Simulation summary

Ti2Fe2CoIrGa2 (space group P-4m2) was studied in DFT (r2SCAN), where its energy above hull equals 60 meV/atom, its cohesive energy equals 5.00 eV/atom, its states at Fermi level equals 0.06 per eV per atom, its unenhanced Sommerfeld coefficient equals 1.12 mJ/(mol K²), its density equals 9.85 g/cm³ and its formation energy with spin-orbit coupling equals -0.466 eV/atom.